We ran r2SCAN+rVV10 on Fm-3m Ag(111) on a Pnma SrTa2O6(100) substrate (remark: this method failed a lab check: work of separation) and found that its W_sep is 0.576 J/m^2. We ran SevenNet-l3i5 (machine-learned potential) on Ag2CdSiSeTe3 in Cm and found that its formation energy from the elements is -0.24 eV atom⁻¹. We ran r2SCAN+rVV10 on Y4Se2S in R-3m and found that its logarithmic volume derivative of the magnetic moment is -1.15 and its bulk modulus (K) is 75.0 GPa. We ran r2SCAN on Sr3InN3 in P63/m and found that its In quadrupolar coupling magnitude is 572 MHz, its highest-frequency In NQR line is 95.4 MHz, its main component Vzz of the EFG tensor at N is 4.75 ×10²¹ V/m², its N quadrupolar asymmetry parameter ηQ is 0.29, its N quadrupolar coupling magnitude is 2.35 MHz and its highest-frequency N NQR line is 1.93 MHz. We ran PBEsol on In3AlN3As in Cm (using the In3AlN3P cell parameters) and found that its softest optical mode frequency at q = 0 (negative if unstable) is 86.74 cm-1. We ran r2SCAN with HSE06 band edges on a H interstitial defect (H_{i}) in BaGa(BO3)F2 in P63/m and found that its (−1/+1) level relative to the valence band maximum is 4.78 eV and its (−1/+1) level's depth below the conduction band minimum is 2.43 eV. When Mn2Nb3VO12 in Pc is calculated with r2SCAN+U, the net magnetization is 0.28 μB/atom. When Mg on Cu's site in CuInHfS4 in Imma is calculated with HSE06 (remark: further charges may be stable), the (0/+1) level relative to the valence band maximum is 1.29 eV and the (0/+1) level's depth below the conduction band minimum is 0.01 eV. When Fd-3m Si(110) on R-3m Sr3V2O8(01-12) is calculated with r2SCAN+rVV10 with HSE06 band edges, the valence band offset Ev(film) − Ev(substrate) is 3.90 eV and the conduction band offset Ec(film) − Ec(substrate) is -0.217 eV. We ran r2SCAN on Ba3AgBi2O9 in P-3m1 and found that its Ag 4d electron count per atom (filled states) is 9.2, its occupied Ag 4d band centre relative to EF is -4.08 eV, its Ba 5p electron count per atom (filled states) is 5.9, its occupied Ba 5p band centre relative to EF is -11.64 eV, its Bi 6s electron count per atom (filled states) is 1.1 and its occupied Bi 6s band centre relative to EF is -9.17 eV. When Hf4CN in I41md is calculated with r2SCAN, the shear modulus G is 106 GPa, the Young's modulus (Y) is 268 GPa, the Poisson's ratio is 0.27, the volumetric mass density is 12.9 g/cm3, the bulk modulus (K) is 194 GPa and the elastic anisotropy index Aᵁ is 1.0. When valence-band holes in rubidium tetrafluoroaluminate (RbAlF4) in P4/mmm is calculated with r2SCAN with spin–orbit coupling (remark: The holes are so heavy that they may hop rather than move in bands, which the calculation assumes), the absolute Seebeck coefficient S(T = 300 K) at doping level N = 1e+18 cm⁻³ is 801 uV/K, the absolute Seebeck coefficient S(T = 300 K) at doping level N = 1e+19 cm⁻³ is 602 uV/K, the absolute Seebeck coefficient S(T = 300 K) at doping level N = 1e+20 cm⁻³ is 405 uV/K and the absolute Seebeck coefficient S(T = 300 K) at doping level N = 1e+21 cm⁻³ is 214 uV/K.